Q: What does r²SCAN, from the optical spectrum give for Bi2Ir2Cs (space group I4/mmm) (wavelength: 560, thickness: 10)?
A: The Drude plasma frequency is 3.01 eV.

Q: What does r²SCAN+rVV10, from the optical spectrum give for ZrI (space group P4/nmm)?
A: The Drude plasma frequency is 3.12 eV.

Task: estimate the r²SCAN, from the optical spectrum result for Sn5Ca2Sb (space group P4/mmm).
Answer: Drude plasma frequency 6.22 eV

Q: What does r²SCAN+rVV10, from the optical spectrum give for RaLiPo3 (space group Cmcm)?
A: The Drude plasma frequency is 5.57 eV.